Computed values

Crystal, Space group, observed, Method, Result
elemental selenium, R-3, "Se (P3121): cohesive energy 2.35 eV per atom (sublimation energy); Se (amorphous, vitreous): formation enthalpy 5 kJ/mol (298 K, relative to gray Se)", the RPA on formation and cohesion (on r2SCAN's orbitals), RPA cohesive energy 2.36 eV/atom; ΔEf^RPA 0.01 eV/atom
half-Heusler MnPtSb, -, -, the RPA on formation and cohesion (on r2SCAN's orbitals), RPA cohesive energy 4.14 eV/atom